Simulation summary

DFT-r2SCAN predicts that Sr2NiPd2 (space group Immm) has a unit cell volume (Z = 2) of 225.0 Å³ and a volume per atom of 22.50 Å³.

DFT-r2SCAN gives MnAl<sub>2</sub> (space group P4/mmm) a volume of the unit cell of 49.02 Å³ and a number of atoms in the cell of 3.

MACE-MPA-0 (machine-learned potential) gives Hf<sub>2</sub>V<sub>2</sub>N<sub>3</sub> (space group Imm2) a volume of the unit cell (14 atoms) of 162.8 Å³ and a volume per atom of 11.63 Å³.

DFT-PBEsol gives Heusler Fe<sub>2</sub>VSn a cell volume of 208.0 Å³ and a number of formula units Z of 4.